DFT results

| formula | space group | theory | cell volume [Å³] | number of atoms in the cell |
|---|---|---|---|---|
| tetragonal AlGa₂PSb₂ | I-4m2 | PET-OMat-S (machine-learned potential) | 257.8 | 12 |
| orthorhombic CuSnCdO₃ | Pmm2 | PBE | 218.2 | 12 |